{"formula": "CuFeS2", "sg": "P-1, No. 2", "xc": "DFT-r2SCAN", "density [g/cm³]": 4.17, "cohesive energy [eV/atom]": 4.09, "measured": "CuFeS2 (I-42d): density = 4.2 g/cm³"}
{"formula": "Rb2KFeF5", "sg": "P-42_1m, No. 113", "xc": "DFT-PBEsol", "density [g/cm³]": 3.70}
{"formula": "WTcSb", "sg": "F-43m", "xc": "DFT-r2SCAN", "density [g/cm³]": 11.68, "cohesive energy [eV/atom]": 5.43, "states at Fermi level [per eV per atom]": 0.12}
{"formula": "Sc2MnAu3", "sg": "C2/m, No. 12", "xc": "DFT-r2SCAN", "density [g/cm³]": 10.97, "cohesive energy [eV/atom]": 4.30, "states at Fermi level [per eV per atom]": 0.517}
{"formula": "Hg24Pb17Se11", "sg": "Cm, No. 8", "xc": "DFT-r2SCAN", "density [g/cm³]": 10.29, "energy above competing phases [meV/atom]": 16, "cohesive energy [eV/atom]": 1.94, "states at Fermi level [per eV per atom]": 0.21}
{"formula": "ZrI2", "sg": "Pmn21", "xc": "r2SCAN+D3", "density [g/cm³]": 5.93, "energy above competing phases [meV/atom]": -51}
{"formula": "KPtGe", "sg": "P213", "xc": "DFT-r2SCAN", "density [g/cm³]": 6.62, "cohesive energy [eV/atom]": 3.94, "states at Fermi level [per eV per atom]": 0.53}
{"formula": "B2 TiRu", "sg": "Pm-3m, No. 221", "xc": "DFT-r2SCAN", "density [g/cm³]": 8.58, "cohesive energy [eV/atom]": 6.33, "states at Fermi level [per eV per atom]": 0.23}